Calculated properties

Q: What does r²SCAN give for Sr4PtO6 (R-3c) (at 600 K)?
A: The lattice thermal conductivity (a) is 1.9 W/(m K), the lattice thermal conductivity (b) is 1.9 W/(m K) and the lattice thermal conductivity (c) is 2.2 W/(m K).

Q: What does r2SCAN+D3(BJ) give for AsC₂Ti₃ (P6₃/mmc) ((10-10) biaxial strain, ε = -1%)?
A: The density of states within about 0.4 eV of the Fermi level is 0.398 states/eV per atom, the energy relative to the unstrained cell is 2.196 meV/atom and the mean in-plane stress, positive in tension is -3.209 GPa.

Q: What does DD-RSH-CAM give for Al on Sc's site in ScAl7N8 (Cm)?
A: The zero phonon line (electron capture at charge +1) is 5.74 eV, the relaxation energy (electron capture at charge +1) is 0.90 eV, the mean phonon energy (electron capture at charge +1) is 73 meV, the lower bound on the Huang Rhys factor (electron capture at charge +1) is 12.3, the classical barrier to nonradiative capture (electron capture at charge +1) is 6.55 eV and the emission peak if radiative (electron capture at charge +1) is 4.84 eV.

Q: What does r²SCAN give for HgIn₄SeTe₂ (P2/m) (P = 2 GPa)?
A: The lattice constant a is 7.158 Å, the lattice constant b is 4.261 Å, the lattice constant c is 7.530 Å, the density is 7.603 g/cm³, the mean distance to the nearest neighbour is 2.943 Å and the shortest distance from Se to its first shell of neighbours is 2.887 Å.

Task: estimate the r²SCAN result for BaCu₂ZrS₄ (barium copper zirconium sulfide) (I222).
Answer: shear modulus 11.8 GPa, Young's modulus 31.8 GPa, Poisson ratio 0.34, density 4.16 g/cm³, hydrostatic bulk modulus 32.2 GPa and universal anisotropy index 3.6

Q: What does r2SCAN+rVV10 with HSE06 band edges give for the zinc-blende BN(110)/YOF(0001) heterojunction?
A: The valence offset (film less substrate) is 1.04 eV and the conduction offset (film less substrate) is 0.174 eV.

Task: estimate the r2SCAN+rVV10 result for C₄H₂OS₄ (P2₁/c).
Answer: field gradient Vzz (O) -11.8 ×10²¹ V/m², field gradient's asymmetry (O) 0.29, quadrupole coupling size (O) 7.32 MHz and highest NQR line (O) 2.16 MHz

Q: What does r²SCAN give for the La-Mg compound La₃Mg₂ (I4/mmm) (remark: metallic, and in good metals electrons carry most of the heat)?
A: The bulk over shear modulus is 1.48, the longitudinal sound speed is 3.51 km/s, the transverse sound speed is 2.09 km/s, the mean sound speed is 2.32 km/s, the Debye temperature is 215 K and the minimum lattice thermal conductivity is 0.42 W/(m K).

Q: What does r2SCAN+rVV10 give for the (010) surface of CuHgInTe3 (Cm)?
A: The surface ionization energy is 4.87 eV.

Q: What does r²SCAN give for SrPt2In (R-3m)?
A: The colour CIELAB (L*) is 80, the colour CIELAB (a*) is -1, the colour CIELAB (b*) is 12 and the colour CIELAB (C*) is 12.

Task: estimate the HSE06 result for SrCdO₂ (strontium cadmium oxide) (P4/mmm) (at the lattice parameters of SrCaO₂).
Answer: mean distance to the nearest neighbour 2.495 Å and mean distance from the Cd site to its 6 nearest neighbours 2.497 Å

Q: What does r²SCAN give for Hf₃CuC (hafnium copper carbide) (Cmcm)?
A: The permittivity at 633 nm (ε1) is -4.3 and the permittivity at 633 nm (ε2) is 17.